DFT results

Bi2CrFeO6 [R3] | MACE-MPA-0 (machine-learned potential) (remark: not the ground state) | conventional cell volume (hexagonal axes, Z = 3): 384.8 Å³ | volume per atom: 12.83 Å³
KCaRhH6 [F-43m] | r2SCAN meta-GGA | conventional cell volume (Z = 4): 423.7 Å³ | volume per atom: 11.77 Å³
Re2Si [I4/mmm] | PET-OMAD-S (machine-learned potential) | conventional cell volume (Z = 2): 80.56 Å³ | volume per atom: 13.43 Å³
NaLiSn2Br6 [R3] | HISS+SOC | conventional cell volume (hexagonal axes, 30 atoms): 992.7 Å³